Simulation summary

* HfTi2Ni4As4 (Pm): r2SCAN + spin-orbit coupling (remark: The undoped crystal's own electrons and holes change the coefficient by 10 μV/K or more up to 10²⁰ per cm³ at 300 K, up to 10²¹ at 600 K and up to 10²¹ at 900 K, and the second set's often at heavier doping and lower temperature too. Those values, of which some even have their sign reversed, hang on the overlap, and on giving electrons and holes the same relaxation time. r2SCAN can close a real gap. HSE06 gives these bands no gap) intrinsic Seebeck coefficient along the direction of highest electrical conductivity at 300 K 30 μV/K, intrinsic Seebeck coefficient along the direction of highest electrical conductivity at 600 K 44 μV/K, intrinsic Seebeck coefficient along the direction of highest electrical conductivity at 900 K 44 μV/K, S (undoped, second-best conducting axis, 300 K) -45 μV/K, S (undoped, second-best conducting axis, 600 K) -68 μV/K, S (undoped, second-best conducting axis, 900 K) -69 μV/K
* Ag2SiP2 (I-42d): r2SCAN + spin-orbit coupling (remark: The undoped crystal's own electrons and holes change the coefficient by 10 μV/K or more up to 10¹⁸ per cm³ at 600 K and up to 10¹⁹ at 900 K, and the second set's often at heavier doping and lower temperature too. Those values, of which some even have their sign reversed, hang on the gap, and on giving electrons and holes the same relaxation time. r2SCAN usually makes a gap too narrow. HSE06 gives these bands a gap of 0.62 eV) Seebeck coefficient at zero doping and T = 300 K -132 μV/K, Seebeck coefficient at zero doping and T = 600 K -97 μV/K, Seebeck coefficient at zero doping and T = 900 K -88 μV/K
* AsS2 (P21): r2SCAN + spin-orbit coupling Seebeck coefficient at zero doping and T = 900 K -328 μV/K
* CdIn2SiAs4 (I-42m, No. 121): HSE06 + spin-orbit coupling Seebeck coefficient at zero doping and T = 600 K -592 μV/K, Seebeck coefficient at zero doping and T = 900 K -386 μV/K
* ZnIn2Te2S2 (P1, No. 1): HSE06 + spin-orbit coupling intrinsic Seebeck coefficient along the direction of highest electrical conductivity at 900 K -224 μV/K, S (undoped, second-best conducting axis, 900 K) -746 μV/K, thermoelectric power of the undoped crystal along its least conducting principal axis at 900 K -846 μV/K
* BaCu2SiTe4 (I222, No. 23): r2SCAN + spin-orbit coupling (remark: The undoped crystal's own electrons and holes change the coefficient by 10 μV/K or more up to 10¹⁹ per cm³ at 300 K, up to 10¹⁹ at 600 K and up to 10²⁰ at 900 K, and the second set's often at heavier doping and lower temperature too. Those values, of which some even have their sign reversed, hang on the gap, and on giving electrons and holes the same relaxation time. r2SCAN usually makes a gap too narrow. HSE06 gives these bands a gap of 0.59 eV) Seebeck coefficient at zero doping and T = 300 K -49 μV/K, Seebeck coefficient at zero doping and T = 600 K -35 μV/K, Seebeck coefficient at zero doping and T = 900 K -35 μV/K
* Sr3GeO (Imma, No. 74): r2SCAN + spin-orbit coupling (remark: The undoped crystal's own electrons and holes change the coefficient by 10 μV/K or more up to 10¹⁸ per cm³ at 600 K and up to 10¹⁹ at 900 K, and the second set's often at heavier doping and lower temperature too. Those values hang on the gap, and on giving electrons and holes the same relaxation time. r2SCAN usually makes a gap too narrow. HSE06 gives these bands a gap of 0.56 eV) Sc (undoped, 300 K) 105 μV/K, Sc (undoped, 600 K) 20 μV/K, Sc (undoped, 900 K) 6 μV/K
* SrCaSn2Te4 (P2/m): r2SCAN + spin-orbit coupling intrinsic Seebeck coefficient along the direction of highest electrical conductivity at 600 K -151 μV/K, intrinsic Seebeck coefficient along the direction of highest electrical conductivity at 900 K -116 μV/K, S (undoped, second-best conducting axis, 600 K) -140 μV/K, S (undoped, second-best conducting axis, 900 K) -103 μV/K, thermoelectric power of the undoped crystal along its least conducting principal axis at 600 K 666 μV/K, thermoelectric power of the undoped crystal along its least conducting principal axis at 900 K 339 μV/K
* In3AsTe3 (Cm): HSE06 + spin-orbit coupling Seebeck coefficient at zero doping and T = 300 K -368 μV/K, Seebeck coefficient at zero doping and T = 600 K -211 μV/K, Seebeck coefficient at zero doping and T = 900 K -157 μV/K
* Hg2CdSe2S (Cmc21): r2SCAN + spin-orbit coupling (remark: The undoped crystal's own electrons and holes change the coefficient by 10 μV/K or more up to 10¹⁹ per cm³ at 300 K, up to 10¹⁹ at 600 K and up to 10²⁰ at 900 K, and the second set's often at heavier doping and lower temperature too. Those values, of which some even have their sign reversed, hang on the gap, and on giving electrons and holes the same relaxation time. r2SCAN usually makes a gap too narrow. HSE06 gives these bands a gap of 0.54 eV) Sc (undoped, 300 K) -141 μV/K, Sc (undoped, 600 K) -113 μV/K, Sc (undoped, 900 K) -100 μV/K
* marcasite-type RuSb2 (Pnnm): HSE06 + spin-orbit coupling Sc (undoped, 300 K) -158 μV/K, Sc (undoped, 600 K) -77 μV/K, Sc (undoped, 900 K) -44 μV/K
* AgInS2 (R-3m, No. 166): HSE06 + spin-orbit coupling Seebeck coefficient Sa of the undoped material at 600 K -248 μV/K, Seebeck coefficient Sa of the undoped material at 900 K -154 μV/K, Sc (undoped, 600 K) 134 μV/K, Sc (undoped, 900 K) 95 μV/K
* Yb4Mg4Fe3H22 (P-43m, No. 215): r2SCAN + spin-orbit coupling (remark: The undoped crystal's own electrons and holes change the coefficient by 10 μV/K or more up to 10²¹ per cm³ at 300 K, up to 10²¹ at 600 K and up to 10²¹ at 900 K, and the second set's often at heavier doping and lower temperature too. Those values, of which some even have their sign reversed, hang on the gap, and on giving electrons and holes the same relaxation time. r2SCAN can close a real gap. HSE06 gives these bands a gap of 1.35 eV; The holes are so heavy that they may hop rather than move in bands, which the calculation assumes) Seebeck coefficient at zero doping and T = 300 K -102 μV/K, Seebeck coefficient at zero doping and T = 600 K -104 μV/K, Seebeck coefficient at zero doping and T = 900 K -104 μV/K
* As5Te7I (Cm, No. 8): HSE06 + spin-orbit coupling Seebeck coefficient at zero doping and T = 300 K -505 μV/K, Seebeck coefficient at zero doping and T = 600 K -304 μV/K, Seebeck coefficient at zero doping and T = 900 K -227 μV/K
* ZrCuGeAs (P4/nmm, No. 129): r2SCAN + spin-orbit coupling (remark: The undoped crystal's own electrons and holes change the coefficient by 10 μV/K or more up to 10²¹ per cm³ at 300 K, up to 10²¹ at 600 K and up to 10²¹ at 900 K, and the second set's often at heavier doping and lower temperature too. Those values, of which some even have their sign reversed, hang on the overlap, and on giving electrons and holes the same relaxation time. r2SCAN can close a real gap) Seebeck coefficient Sa of the undoped material at 600 K -17 μV/K, Seebeck coefficient Sa of the undoped material at 900 K -17 μV/K, Sc (undoped, 300 K) -4 μV/K, Sc (undoped, 600 K) -8 μV/K, Sc (undoped, 900 K) -10 μV/K
* ThCuPO (P4/nmm, No. 129): r2SCAN + spin-orbit coupling (remark: The undoped crystal's own electrons and holes change the coefficient by 10 μV/K or more up to 10²⁰ per cm³ at 300 K, up to 10²⁰ at 600 K and up to 10²⁰ at 900 K, and the second set's often at heavier doping and lower temperature too. Those values, of which some even have their sign reversed, hang on the overlap, and on giving electrons and holes the same relaxation time. r2SCAN can close a real gap) Seebeck coefficient Sa of the undoped material at 300 K -7 μV/K, Seebeck coefficient Sa of the undoped material at 600 K -8 μV/K, Seebeck coefficient Sa of the undoped material at 900 K -3 μV/K, Sc (undoped, 300 K) 73 μV/K, Sc (undoped, 600 K) 84 μV/K, Sc (undoped, 900 K) 81 μV/K